When Ga2S2Se (Cc) (-2% biaxial strain in the (001) plane) is calculated with DFT-HSE06, the softest optical mode frequency at q = 0 (negative if unstable) is 64.86 cm⁻¹.

When Sr3Bi2Se6 (R-3m) (-0.5% uniaxial strain along [1-100]) is calculated with rVV10, the softest optical mode frequency at q = 0 (negative if unstable) is 24.00 cm⁻¹.

When Rb₂Ca₂SbBi (P4mm) (under uniaxial strain of +3% in the [100] direction, other dimensions fixed) is calculated with DFT-PBEsol, the softest optical mode frequency at q = 0 (negative if unstable) is 38.42 cm⁻¹.

We ran DFT-PBEsol on Na₂Li₂CaP₂ (R3̄m) (uniaxial strain ∥ [11̄00]: -2.4%) and found that its softest optical mode frequency at q = 0 (negative if unstable) is 132.4 cm⁻¹.